First-principles data

orthorhombic Pd2MgCa2 (Immm) | LDA | unit cell volume (10 atoms) 210.6 Å³
rhombohedral GaCsS2 (R-3m) | r2SCAN | cell volume (hexagonal axes, Z = 3) 287.6 Å³
rhombohedral Ir3VY2 (R-3m) | r2SCAN | volume of the unit cell (hexagonal axes, Z = 3) 319.8 Å³
hexagonal Ga3NiSc3Ge2 (P-62m) | PBEsol | unit cell volume (Z = 1) 147.7 Å³
orthorhombic lanthanum cobaltate (Imma) | CHGNet 0.3.0 (machine-learned potential) | volume of the conventional unit cell 238.3 Å³ | number of formula units Z 4
sulvanite-type Cu3VTe4 (P-43m) | r²SCAN+rVV10 | unit cell volume 199.8 Å³ | number of atoms in the cell 8 | volume per atom 24.97 Å³
BaRh4Sb12 (Im-3) | r2SCAN | unit cell volume 835.0 Å³ | number of atoms in the cell 34
tetragonal lithium beryllium phosphate (I-4) | HSE06 | cell volume V 138.9 Å³ | number of formula units Z 2 | volume per atom 9.920 Å³
cubic SiBC2 (F-43m) | r2SCAN | unit cell volume 976.0 Å³ | number of formula units Z 16
monoclinic AlTl4Ir4B (C2/m) | r2SCAN | conventional cell volume (20 atoms) 356.5 Å³ | volume per atom 17.82 Å³
hexagonal ordered Ba0.5Sr0.5ZrS3 (P-6m2) | PET-MAD-S 1.6 (machine-learned potential) | volume of the conventional unit cell 251.5 Å³ | number of atoms in the cell 10
orthorhombic ordered Zn0.4Cd0.6S0.4Te0.6 (Imm2) | HSE06 | cell volume V (20 atoms) 571.2 Å³
orthorhombic disodium peroxide (Immm) | r²SCAN+rVV10 | conventional cell volume (8 atoms) 101.8 Å³
tetragonal Mn4CrNb5 (P4/mmm) | PET-OMat-S (machine-learned potential) | conventional cell volume (10 atoms) 145.9 Å³
rhombohedral perovskite cesium trichlorogermanate | r2SCAN | unit cell volume (hexagonal axes) 486.0 Å³ | number of formula units Z 3 | volume per atom 32.40 Å³
tetragonal NiPtRhW (I-4m2) | PBEsol | unit cell volume (8 atoms) 108.3 Å³
tetragonal Ga2Cd3Si2P4S4 (P-4) | r2SCAN | unit cell volume 330.6 Å³ | number of formula units Z 1
orthorhombic ordered Cd0.8Hg0.2Se0.4Te0.6 (Imm2) | PBE | cell volume 677.4 Å³ | number of atoms in the cell 20
Ni6Se (R-3m) | SevenNet-0 (machine-learned potential) | conventional cell volume (hexagonal axes) 239.8 Å³ | number of formula units Z 3 | volume per atom 11.42 Å³
CdAlS2Cl (P2/m) | PET-MAD-S 1.6 (machine-learned potential) | cell volume V (Z = 1) 113.7 Å³
double perovskite PtZnLa2O6 | r²SCAN+D3(BJ) | cell volume V 250.1 Å³ | number of formula units Z 2
Tl2Ag2GeTe4 (Fmm2) | r²SCAN+rVV10 | cell volume 1065 Å³ | number of atoms in the cell 36 | volume per atom 29.59 Å³
orthorhombic MoTa4CN4 (Amm2) | r²SCAN+rVV10 | unit cell volume 212.8 Å³ | number of atoms in the cell 20
cubic SnLaNa (F-43m) | r2SCAN | unit cell volume 426.5 Å³ | number of formula units Z 4 | volume per atom 35.54 Å³